PBE0 predicts that CsLi2RbTe2 in P4mm, #99 has a volume of the unit cell of 204.6 Å³ and a number of atoms in the cell of 6. DFT-PBE gives NiPdSi2 in P2_1/m, #11 a volume of the conventional unit cell (Z = 2) of 109.5 Å³ and a volume per atom of 13.69 Å³. r²SCAN+rVV10 predicts that CoO2Sr in P3_121, #152 has a cell volume (Z = 3) of 179.1 Å³. DFT-r2SCAN gives NOTi3 in R3c, #161 a unit-cell volume (hexagonal axes) of 333.3 Å³, a number of atoms in the cell of 30 and a volume per atom of 11.11 Å³.